First-principles data

Calculations on triclinic cesium iron oxide (CsFe$_2$O$_4$) in P-1, #2 with r2SCAN+U yield a unit cell volume (14 atoms) of 215.6 Å³.